At the HSE06 level, N replacing O in palladium selenite (P2<sub>1</sub>/m) (Wyck. 2e, frac. coords [0.29, 0.25, 0.94]) shows a (0/1-) charge transition level above the VBM of 1.49 eV and a (0/1-) charge transition level below the CBM of 1.35 eV.
At the r2SCAN with HSE06 band edges level, interstitial Sc in delafossite AgScO2 (R-3m) shows a (3+/2+) charge transition level above the VBM of 2.15 eV, a (3+/2+) charge transition level below the CBM of 1.37 eV, a (2+/1+) charge transition level above the VBM of 2.29 eV, a (2+/1+) charge transition level below the CBM of 1.22 eV, a (1+/0) charge transition level above the VBM of 2.82 eV and a (1+/0) charge transition level below the CBM of 0.69 eV.
According to HSE06, La replacing Ba in Ba<sub>4</sub>Sn<sub>3</sub>O<sub>10</sub> (I4/mmm) (Wyck. 4e, frac. coords [0, 0, 0.3]) has a (1+/0) charge transition level above the VBM of 3.11 eV and a (1+/0) charge transition level below the CBM of 0.01 eV.
At the HSE06 level, Al replacing Mg in BaCaMgSbP (Cmc2<sub>1</sub>) shows a (1+/0) charge transition level above the VBM of 1.28 eV and a (1+/0) charge transition level below the CBM of 0.02 eV.
At the HSE06 level, Se replacing Br in Nb<sub>3</sub>SBr<sub>7</sub> (P3m1) (Wyckoff position 3d (0.83, 0.17, 0.73)) shows a (0/1-) charge transition level above the VBM of 1.00 eV and a (0/1-) charge transition level below the CBM of 0.61 eV.
At the HSE06 level, Sc replacing Mg in T2-MgAl<sub>2</sub>C<sub>2</sub> (remark: further charges may be stable) shows a (1+/0) charge transition level above the VBM of 2.12 eV and a (1+/0) charge transition level below the CBM of 0.37 eV.
At the DD-RSH-CAM level, a Mo antisite on the Nb site in Nb<sub>2</sub>MoO<sub>8</sub> (P1) (1a (0, 0, 0)) (remark: further charges may be stable) shows a (1+/0) charge transition level above the VBM of 3.14 eV and a (1+/0) charge transition level below the CBM of 1.23 eV.
According to HSE06, interstitial Li in TiS2 (R-3m) has a (1+/0) charge transition level above the VBM of 0.66 eV and a (1+/0) charge transition level below the CBM of 0.00 eV.
According to DD-RSH-CAM, a vacancy on the O sublattice in beta-beryllium oxide (remark: further charges may be stable) has a (2+/1+) charge transition level above the VBM of 5.40 eV, a (2+/1+) charge transition level below the CBM of 5.94 eV, a (1+/0) charge transition level above the VBM of 5.64 eV, a (1+/0) charge transition level below the CBM of 5.70 eV, a (0/2-) charge transition level above the VBM of 9.63 eV and a (0/2-) charge transition level below the CBM of 1.71 eV.
According to HSE06, a vacancy on the Ge sublattice in K2NiF4-type calcium orthogermanate has a (2+/1+) charge transition level above the VBM of 0.83 eV and a (2+/1+) charge transition level below the CBM of 4.26 eV.
At the r2SCAN level, Al replacing Si paired with a Li interstitial defect in quartz (silica) (P3<sub>2</sub>21) (remark: some electrons of Al_Si–Li_i(-2) may be the host's own) shows a (0/2-) charge transition level above the VBM of 6.79 eV.
According to r2SCAN with HSE06 band edges, Al replacing Ge in Zn<sub>2</sub>Ge<sub>2</sub>As<sub>3</sub>P (C2) has a (0/1-) charge transition level above the VBM of 0.02 eV and a (0/1-) charge transition level below the CBM of 1.33 eV.
According to DD-RSH-CAM, F replacing Se in wurtzite zinc selenide has a (1+/1-) charge transition level above the VBM of 2.46 eV and a (1+/1-) charge transition level below the CBM of 0.66 eV.
According to r2SCAN with HSE06 band edges, a vacancy on the S sublattice in Ba<sub>2</sub>LaAg<sub>5</sub>S<sub>6</sub> (C2/m) (Wyckoff position 4i (0.41, 0, 0.26)) (remark: further charges may be stable; From another starting structure this defect rearranged the whole cell, so a lower form exists, its energies are upper limits, and its levels may be wrong) has a (2+/0) charge transition level above the VBM of 0.71 eV and a (2+/0) charge transition level below the CBM of 1.54 eV.
At the HSE06 level, Te vacancy in Mg3CdTe4 (P-43m) shows a (2+/0) charge transition level above the VBM of 1.48 eV, a (2+/0) charge transition level below the CBM of 1.28 eV, a (0/1-) charge transition level above the VBM of 2.57 eV and a (0/1-) charge transition level below the CBM of 0.19 eV.
At the PBE0 level, Ga on Sn's site next to Zn on Sn's site in rutile SnO2 (P42/mnm) (remark: the host may rearrange around Ga_Sn–Zn_Sn(-1)) shows a (1-/2-) charge transition level above the VBM of 2.04 eV.
According to HSE06, a Li interstitial defect in melt-quenched amorphous Sr<sub>20</sub>Ti<sub>20</sub>O<sub>60</sub> (arithmetic mean over sites) (remark: this method failed its lab check; a learned potential made the glass; the carrier often lies away from the defect) has a (1+/0) charge transition level above the VBM of 3.96 eV and a (1+/0) charge transition level below the CBM of 0.85 eV.
At the r2SCAN with HSE06 band edges level, F replacing O in monoclinic aluminum niobate (C2/m) (Wyckoff position 4i (0.37, 0, 0.81)) (remark: further charges may be stable) shows a (1+/0) charge transition level above the VBM of 3.61 eV.
According to PBE0, Sc replacing Mg paired with a vacancy on the Mg sublattice in rocksalt magnesium oxide has a (2+/1+) charge transition level above the VBM of 0.41 eV, a (1+/0) charge transition level above the VBM of 0.75 eV and a (0/1-) charge transition level above the VBM of 1.12 eV.
At the PBE0 level, Li replacing Zn paired with Si replacing Ga in IGZO (P2/m) (modeled as an ordered alloy) shows a (1+/0) charge transition level above the VBM of 0.78 eV.
At the DD-RSH-CAM level, S on As's site in FeSi4As4 (P1) (site 1a at 0.16 0.02 0.31) shows a (1+/0) charge transition level above the VBM of 1.30 eV and a (1+/0) charge transition level below the CBM of 0.03 eV.
Measurements on ZnS (phase not stated) find a defect level above the valence band of 150 meV (for Li, acceptor). At the r2SCAN with HSE06 band edges level, Li replacing Zn in 8H-zinc sulfide (2b site (1/3, 2/3, 0.12)) (remark: further charges may be stable) shows a (0/1-) charge transition level above the VBM of 0.43 eV and a (0/1-) charge transition level below the CBM of 2.95 eV.
At the r2SCAN level, Ge replacing La paired with a H interstitial defect in A-lanthanum oxide (remark: the host may rearrange around Ge_La–H_i(0); the host may rearrange around Ge_La–H_i(-2)) shows a (0/2-) charge transition level above the VBM of 3.02 eV.
At the DD-RSH-CAM level, interstitial H in Ge4Se3S (P-1) shows a (1+/1-) charge transition level above the VBM of 0.87 eV and a (1+/1-) charge transition level below the CBM of 0.58 eV.
At the HSE06 level, Si replacing Al paired with Ti replacing Al in w-aluminum nitride (remark: at or just beyond a band edge in HSE06) shows a (1-/2-) charge transition level above the VBM of 5.71 eV and a (1-/2-) charge transition level below the CBM of -0.11 eV.
At the r2SCAN+rVV10 with HSE06 band edges level, Hg vacancy in MgHgTe2 (I-42d) (remark: further charges may be stable) shows a (2+/0) charge transition level above the VBM of 0.25 eV, a (2+/0) charge transition level below the CBM of 1.38 eV, a (1-/2-) charge transition level above the VBM of 0.67 eV and a (1-/2-) charge transition level below the CBM of 0.96 eV.
At the HSE06 level, a substitutional Se atom paired with a Cl interstitial defect in diamond cubic silicon shows a (1+/0) charge transition level above the VBM of 1.08 eV and a (1+/0) charge transition level below the CBM of 0.07 eV.
According to HSE06, Mg replacing In in K<sub>2</sub>LiInAs<sub>2</sub> (Cmce) has a (0/1-) charge transition level above the VBM of 0.07 eV and a (0/1-) charge transition level below the CBM of 1.35 eV.
At the DD-RSH-CAM level, Cl on O's site in BaSbO2Cl (Cmcm) (remark: further charges may be stable) shows a (1+/1-) charge transition level above the VBM of 3.74 eV and a (1+/1-) charge transition level below the CBM of 1.34 eV.
At the HSE06 level, Sb replacing Ge in Y<sub>3</sub>CuGeSe<sub>7</sub> (P6<sub>3</sub>) shows a (1+/0) charge transition level above the VBM of 1.24 eV, a (1+/0) charge transition level below the CBM of 0.82 eV, a (0/1-) charge transition level above the VBM of 1.39 eV and a (0/1-) charge transition level below the CBM of 0.67 eV.